Simulation summary

Zr4RhPt in I422, no. 97 was studied in r2SCAN meta-GGA, where its plasma frequency equals 3.02 eV, its rms Fermi velocity equals 2.40 ×10⁵ m/s, its resistivity times mean free path equals 14.2 ×10⁻¹⁶ Ω m², its lowest plasma frequency equals 2.99 eV, its highest plasma frequency equals 3.04 eV and its resistivity times mean free path along best axis equals 13.4 ×10⁻¹⁶ Ω m².
V3WTe7Se in R3m, no. 160 was studied in r2SCAN+rVV10, where its plasma frequency equals 0.69 eV, its rms Fermi velocity equals 2.17 ×10⁵ m/s, its resistivity times mean free path equals 248 ×10⁻¹⁶ Ω m², its lowest plasma frequency equals 0.13 eV, its highest plasma frequency equals 0.84 eV and its resistivity times mean free path along best axis equals 170 ×10⁻¹⁶ Ω m².
Ca2MgPt2Ge3 in Cm, no. 8 was studied in r2SCAN meta-GGA, where its plasma frequency equals 3.77 eV, its rms Fermi velocity equals 5.71 ×10⁵ m/s, its resistivity times mean free path equals 21.2 ×10⁻¹⁶ Ω m², its lowest plasma frequency equals 2.85 eV, its highest plasma frequency equals 4.76 eV and its resistivity times mean free path along best axis equals 13.5 ×10⁻¹⁶ Ω m².
NiRhPdPt in I-4m2, no. 119 was studied in r2SCAN meta-GGA, where its plasma frequency equals 5.08 eV, its rms Fermi velocity equals 3.85 ×10⁵ m/s, its resistivity times mean free path equals 8.57 ×10⁻¹⁶ Ω m², its lowest plasma frequency equals 4.16 eV, its highest plasma frequency equals 5.49 eV and its resistivity times mean free path along best axis equals 7.54 ×10⁻¹⁶ Ω m².
Within r2SCAN meta-GGA, Ni3Rh in C2/m is found to have a plasma frequency of 6.07 eV, a rms Fermi velocity of 4.00 ×10⁵ m/s, a resistivity times mean free path of 6.40 ×10⁻¹⁶ Ω m², a lowest plasma frequency of 5.40 eV, a highest plasma frequency of 6.64 eV and a resistivity times mean free path along best axis of 5.24 ×10⁻¹⁶ Ω m².
Within r2SCAN meta-GGA, CaRhZnGa2 in I-4m2, no. 119 is found to have a plasma frequency of 5.53 eV, a rms Fermi velocity of 6.49 ×10⁵ m/s, a resistivity times mean free path of 11.0 ×10⁻¹⁶ Ω m², a lowest plasma frequency of 4.70 eV, a highest plasma frequency of 5.90 eV and a resistivity times mean free path along best axis of 9.90 ×10⁻¹⁶ Ω m².
Within r2SCAN meta-GGA, ScTiMo2C3 in Cm is found to have a plasma frequency of 3.44 eV, a rms Fermi velocity of 3.90 ×10⁵ m/s, a resistivity times mean free path of 17.2 ×10⁻¹⁶ Ω m², a lowest plasma frequency of 3.20 eV, a highest plasma frequency of 3.56 eV and a resistivity times mean free path along best axis of 16.5 ×10⁻¹⁶ Ω m².
Within r2SCAN meta-GGA, HfRu2IrB in P4/mmm, no. 123 is found to have a plasma frequency of 3.93 eV, a rms Fermi velocity of 5.58 ×10⁵ m/s, a resistivity times mean free path of 18.0 ×10⁻¹⁶ Ω m², a lowest plasma frequency of 3.46 eV, a highest plasma frequency of 4.15 eV and a resistivity times mean free path along best axis of 16.5 ×10⁻¹⁶ Ω m².